Simulation summary

Calculations on Co2WMoO8 (P2) with PET-OMat-S (machine-learned potential) yield a unit cell volume of 135.6 Å³ and a number of atoms in the cell of 12.
With SevenNet-0 (machine-learned potential), we obtain for orthorhombic MoNb (#65) a cell volume (4 atoms) of 68.02 Å³.